- C2H2CdClN3 (C2/c): r2SCAN+rVV10 cell volume (108 atoms) 1390 Å³, volume per atom 12.87 Å³